{"formula": "orthorhombic Co3ErSi2", "sg": "Imma", "xc": "DFT (r2SCAN)", "remark": "metallic, and in good metals electrons carry most of the heat", "K/G": 1.55, "longitudinal wave speed cL [km s⁻¹]": 6.42, "sound velocity vT (shear mode) [km s⁻¹]": 3.78, "average sound speed v_avg [km s⁻¹]": 4.19, "TD [K]": 529, "theoretical minimum κL [W/(m·K)]": 1.4}
{"formula": "beta-Ga2O3", "case": "carbon replacing oxygen neighboring carbon replacing oxygen", "xc": "hybrid DFT (HSE06)", "remark": "C_O–C_O(+6) may not be converged; C_O–C_O(+4) may not be converged; the host may rearrange around C_O–C_O(+4); the host may rearrange around C_O–C_O(+6)", "transition level ε(4+/6+) measured from the VBM [eV]": 0.62, "transition level ε(4+/6+) measured down from the CBM [eV]": 3.56}